DFT results

tetragonal CeMn₂Ge₄O₁₂ (P4/nbm, No. 125), interstitial lithium (Liᵢ) by r²SCAN+U (remark: may include the filling of a band) -> single-atom lithium binding energy in the host 2.70 eV, insertion voltage V_ins (one Li atom added) 2.70 V